{"compound": "TmIrSn", "space_group": "P-62m", "method": "DFT-r2SCAN", "Drude plasma frequency [eV]": 3.7, "RMS Fermi speed [×10⁶ m/s]": 0.42, "ω_log [meV]": 8.9, "Allen–Dynes root-mean-square phonon frequency ω2 [meV]": 12, "product λ⟨ω²⟩ of electron-phonon coupling strength and mean-square phonon energy [meV²]": 85, "phonon energy at which the cumulative electron-phonon coupling λ(ω) reaches half its total [meV]": 11}
{"compound": "BaBi2O4", "space_group": "C2/m", "system": "Ni_{Bi}, 4i, frac. coords. 0.43 0 0.74, growth conditions minimizing the defect's E_form", "method": "r²SCAN+rVV10 with HSE06 band edges", "defect formation energy with EF halfway between the VBM and CBM [eV]": 1.53}